Task: estimate the r²SCAN+U+rVV10 result for Cs2KVBr6 (space group Fm-3m).
Answer: ΔE_f -1.7 eV per atom

Q: What does PET-OMat-S (machine-learned potential) give for CoNi (space group C2/m)?
A: The ΔE_f is 0.0 eV per atom.

Task: estimate the r2SCAN result for Cu2Ti2O5 (space group P-1).
Answer: ΔE_f -2.3 eV per atom

Task: estimate the r2SCAN result for AgCNH2S2 (space group I-42d).
Answer: ΔE_f -0.1 eV per atom

Task: estimate the r²SCAN+U+rVV10 result for KCuRhBr6 (space group C2).
Answer: ΔE_f -0.8 eV per atom

Q: What does PBEsol give for TaNb2WP4 (space group Pmm2)?
A: The ΔE_f is -0.9 eV per atom.

Q: What does r2SCAN give for K3PmSm2O6 (space group C2/m)?
A: The ΔE_f is -2.9 eV per atom.

Q: What does HSE06 give for InNiSn (space group P42/mmc)?
A: The ΔE_f is -0.1 eV per atom.

Task: estimate the PBEsol result for stannite-type Cu2HgGeTe4.
Answer: ΔE_f -0.1 eV per atom

Q: What does r²SCAN+rVV10 give for C5H10CuO6 (space group P2_1)?
A: The ΔE_f is -0.7 eV per atom.

Q: What does vdW-DF-cx give for W4C3 (space group R-3m)?
A: The ΔE_f is 0.1 eV per atom.

Task: estimate the r²SCAN+rVV10 result for spinel CdAl2Se4.
Answer: ΔE_f -0.9 eV per atom

Q: What does PBEsol give for Ca4N2ClI (space group P-6m2)?
A: The ΔE_f is -1.5 eV per atom.

Task: estimate the BEEF-vdW result for La2Y4Au4ZnAgIn6 (space group Imm2) (remark: doubtful: it includes the strain energy of another functional's geometry).
Answer: ΔE_f -0.6 eV per atom

Q: What does r²SCAN+rVV10 give for YSbSe4 (space group P-3m1)?
A: The ΔE_f is -0.8 eV per atom.

Q: What does r2SCAN give for BaGa2SiS6 (space group P1)?
A: The ΔE_f is -1.2 eV per atom.